| Formula | Space group | Case | Method | Result |
|---|---|---|---|---|
| barium strontium antimonide (BaSrSb) | F4̄3m, No. 216 | 121Sb Mössbauer parameters | r²SCAN+rVV10 | isomer shift (IS) at the Sb site relative to InSb 1.32 mm/s; electric quadrupole interaction parameter eQV_zz for antimony 0.00 mm/s |
| lanthanum antimonide (La₂Sb) | I4/mmm, No. 139 | 121Sb Mössbauer parameters | r²SCAN+rVV10 | isomer shift (IS) at the Sb site relative to InSb 1.44 mm/s; electric quadrupole interaction parameter eQV_zz for antimony -0.49 mm/s; V_zz(Sb) 1.11 ×10²¹ V/m²; η of the EFG at Sb 0.00 |